Calculated properties

crystal  symmetry  method  remark  result
Ru3Al5  Amm2  r2SCAN  -  unit cell volume (Z = 2) 226.3 Å³
BaSr$_{2}$In$_{3}$  P4/mmm, #123  PET-OMat-S (machine-learned potential)  doubtful: it relaxed to a cell whose proportions differ from the given one's by over 8%  unit cell volume 213.7 Å³; number of atoms in the cell 6
CoPt$_{2}$Pd  P4/mmm, #123  EAM (force field)  -  unit cell volume 55.23 Å³; number of formula units Z 1
NaAuTe$_{2}$  C2/m, #12  MACE-MPA-0 (machine-learned potential)  doubtful: it relaxed to a cell whose proportions differ from the given one's by over 8%  unit cell volume 271.5 Å³; number of atoms in the cell 8; volume per atom 33.93 Å³
Cu5SbAsO10  P1  PBEsol  doubtful  unit cell volume (Z = 1) 201.1 Å³
CsHf11Bi3  C2/m  r2SCAN+rVV10  -  unit cell volume 1568 Å³; number of atoms in the cell 60
CuBiH$_{4}$  Cmmm, #65  LDA  -  unit cell volume (12 atoms) 128.0 Å³
In$_{2}$SbS  P4/mmm, #123  HSE06  -  unit cell volume 100.7 Å³; number of formula units Z 1; volume per atom 25.18 Å³